Calculated properties

CoBi2TiO6 [C2/c, monoclinic] | PBE+U | conventional cell volume (40 atoms) 510.0 Å³ | volume per atom 12.75 Å³
Ag4CuIn [P3m1, trigonal] | DFT-r2SCAN | conventional cell volume (Z = 1) 104.2 Å³
Li7Cu4Si4 [P-43m, cubic] | DFT-r2SCAN | conventional cell volume (15 atoms) 190.2 Å³
PtCoSi2 [Pmn2_1, orthorhombic] | MACE-MPA-0 (machine-learned potential) | conventional cell volume 108.1 Å³ | number of formula units Z 2